Simulation summary

Formula; Space group; Theory; Result
Mg₂S₂TeZn; #36; vdW-DF2; unit-cell volume (24 atoms) 646.8 Å³
MgSe; #119; DFT-LDA; "unit-cell volume 103.6 Å³; number of formula units Z 2"